zircon-type ZrSiO₄, O self-interstitial / r2SCAN with HSE06 band edges (remark: further charges may be stable) / zero-phonon line (ZPL) for electron capture at q = 0: 3.36 eV / classical barrier for nonradiative electron capture in the 0 charge state: 0.01 eV
stannite HgCu₂SiTe₄, Si-on-Cu antisite defect / r2SCAN+rVV10 with HSE06 band edges / zero-phonon line (ZPL) for electron capture at q = +3: 0.56 eV / reorganisation energy λ for electron capture by a centre of charge +3: 0.24 eV / mean phonon energy Eph for capture of an electron by the +3 charge state: 19 meV / lower-bound Huang-Rhys factor for capture of an electron by the defect with charge +3: 12.6 / classical barrier for nonradiative electron capture in the +3 charge state: 0.11 eV / luminescence band maximum for radiative capture of an electron by the defect with charge +3: 0.33 eV
ZrMgN₂ in R3̄m, No. 166, substitutional Ni impurity at the Zr site / r2SCAN with HSE06 band edges (remark: further charges may be stable) / zero-phonon line (ZPL) for electron capture at q = -1: 1.09 eV / reorganisation energy λ for electron capture by a centre of charge -1: 0.66 eV / mean phonon energy Eph for capture of an electron by the -1 charge state: 58 meV / lower-bound Huang-Rhys factor for capture of an electron by the defect with charge -1: 11.4 / classical barrier for nonradiative electron capture in the -1 charge state: 0.07 eV
Ba₂TeSe₂ in I4/mmm, No. 139, substitutional Br impurity at the Se site / r2SCAN+rVV10 with HSE06 band edges / zero-phonon line for hole capture in charge state 0: 0.95 eV / E_rel (h⁺ capture at q = 0): 0.85 eV / mean phonon energy ħω for hole capture at q = 0: 16 meV / lower bound on the Huang–Rhys factor S for hole capture in charge state 0: 51.6 / classical hole capture barrier (q = 0): 0.00 eV
Li₂OHI in Pnma, No. 62, substitutional Cl impurity at the O site / r2SCAN with HSE06 band edges / zero-phonon line (ZPL) for electron capture at q = 0: 2.75 eV / reorganisation energy λ for electron capture by a centre of charge 0: 2.12 eV
α-divanadium pentoxide, substitutional Mo impurity at the vanadium site / HSE06 (remark: further charges may be stable) / zero-phonon line for hole capture in charge state 0: 2.44 eV / E_rel (h⁺ capture at q = 0): 0.79 eV / mean phonon energy ħω for hole capture at q = 0: 93 meV / lower bound on the Huang–Rhys factor S for hole capture in charge state 0: 8.5 / classical hole capture barrier (q = 0): 0.86 eV / emission peak energy for radiative hole capture in charge state 0: 1.65 eV
Pt₃Mg₂O₈ in C2/m, No. 12, O-site vacancy, Wyck. 4i, x/a = 0.1, y/b = 0, z/c = 0.36 / r2SCAN with HSE06 band edges (remark: further charges may be stable) / zero-phonon line for hole capture in charge state -1: 2.19 eV / E_rel (h⁺ capture at q = -1): 0.42 eV / mean phonon energy ħω for hole capture at q = -1: 51 meV / lower bound on the Huang–Rhys factor S for hole capture in charge state -1: 8.3 / classical hole capture barrier (q = -1): 1.88 eV / emission peak energy for radiative hole capture in charge state -1: 1.77 eV
β-barium fluorozirconate, substitutional Er impurity at the Ba site / r2SCAN with HSE06 band edges (remark: further charges may be stable) / zero-phonon line for hole capture in charge state 0: 6.60 eV / E_rel (h⁺ capture at q = 0): 1.74 eV / mean phonon energy ħω for hole capture at q = 0: 50 meV / lower bound on the Huang–Rhys factor S for hole capture in charge state 0: 34.9 / classical hole capture barrier (q = 0): 3.38 eV / emission peak energy for radiative hole capture in charge state 0: 4.85 eV
Ta₃LaO₉ in C2/m, No. 12, substitutional N impurity at the O site, on the 8j site with fractional coordinates 0.01, 0.24, 0.77 / r2SCAN with HSE06 band edges (remark: further charges may be stable) / zero-phonon line (ZPL) for electron capture at q = 0: 2.18 eV / reorganisation energy λ for electron capture by a centre of charge 0: 1.15 eV / mean phonon energy Eph for capture of an electron by the 0 charge state: 60 meV / lower-bound Huang-Rhys factor for capture of an electron by the defect with charge 0: 19.1 / classical barrier for nonradiative electron capture in the 0 charge state: 0.23 eV / luminescence band maximum for radiative capture of an electron by the defect with charge 0: 1.03 eV
Al₃GaSb₄ in P4̄3m, No. 215, substitutional Fe impurity at the Ga site / r2SCAN+rVV10 with HSE06 band edges / zero-phonon line (ZPL) for electron capture at q = 0: 0.60 eV / reorganisation energy λ for electron capture by a centre of charge 0: 0.06 eV / luminescence band maximum for radiative capture of an electron by the defect with charge 0: 0.54 eV / full width at half maximum of the emission band at 300 K for electron capture at charge 0: 0.13 eV
Sr₃BaO₄ in Cmmm, No. 65, Sr self-interstitial / r2SCAN with HSE06 band edges (remark: further charges may be stable) / zero-phonon line for hole capture in charge state +1: 3.69 eV / E_rel (h⁺ capture at q = +1): 0.90 eV / mean phonon energy ħω for hole capture at q = +1: 40 meV / lower bound on the Huang–Rhys factor S for hole capture in charge state +1: 22.7 / emission peak energy for radiative hole capture in charge state +1: 2.79 eV
SnTiCa₂Si₂O₁₀ in P1̄, No. 2, substitutional Li impurity at the Ca site / r2SCAN with HSE06 band edges / zero-phonon line (ZPL) for electron capture at q = 0: 3.53 eV / reorganisation energy λ for electron capture by a centre of charge 0: 1.50 eV / mean phonon energy Eph for capture of an electron by the 0 charge state: 62 meV / lower-bound Huang-Rhys factor for capture of an electron by the defect with charge 0: 24.1 / classical barrier for nonradiative electron capture in the 0 charge state: 0.69 eV / luminescence band maximum for radiative capture of an electron by the defect with charge 0: 2.04 eV
CdSiAsP in I212121, P vacancy / r2SCAN with HSE06 band edges (remark: further charges may be stable) / zero-phonon line (ZPL) for electron capture at q = 0: 1.05 eV / reorganisation energy λ for electron capture by a centre of charge 0: 0.25 eV / mean phonon energy Eph for capture of an electron by the 0 charge state: 25 meV / lower-bound Huang-Rhys factor for capture of an electron by the defect with charge 0: 10.0 / classical barrier for nonradiative electron capture in the 0 charge state: 0.61 eV / luminescence band maximum for radiative capture of an electron by the defect with charge 0: 0.79 eV
cubic SrTiO3 in Pm-3m, interstitial O / r2SCAN with HSE06 band edges (remark: further charges may be stable; The perfect crystal gains by a distortion that a defect or a carrier set off in another calculation, so it is probably unstable at 0 K, and these numbers are for the undistorted form) / zero-phonon line for hole capture in charge state -2: 1.82 eV / E_rel (h⁺ capture at q = -2): 1.10 eV / mean phonon energy ħω for hole capture at q = -2: 43 meV / lower bound on the Huang–Rhys factor S for hole capture in charge state -2: 25.9 / classical hole capture barrier (q = -2): 0.12 eV / emission peak energy for radiative hole capture in charge state -2: 0.72 eV
Sr6Al7O16F in I-42d, interstitial F / r2SCAN with HSE06 band edges (remark: further charges may be stable) / zero-phonon line (ZPL) for electron capture at q = 0: 3.53 eV / reorganisation energy λ for electron capture by a centre of charge 0: 2.26 eV / mean phonon energy Eph for capture of an electron by the 0 charge state: 47 meV / lower-bound Huang-Rhys factor for capture of an electron by the defect with charge 0: 47.9 / classical barrier for nonradiative electron capture in the 0 charge state: 0.18 eV / luminescence band maximum for radiative capture of an electron by the defect with charge 0: 1.27 eV
Ca₅Si₂N₆ in C2/m, No. 12, N-on-Si antisite defect, Wyck. 4i, x/a = 0.35, y/b = 0, z/c = 0.93 / r2SCAN with HSE06 band edges (remark: further charges may be stable) / zero-phonon line for hole capture in charge state 0: 1.88 eV / E_rel (h⁺ capture at q = 0): 0.97 eV / mean phonon energy ħω for hole capture at q = 0: 82 meV / lower bound on the Huang–Rhys factor S for hole capture in charge state 0: 11.8 / classical hole capture barrier (q = 0): 0.21 eV / emission peak energy for radiative hole capture in charge state 0: 0.91 eV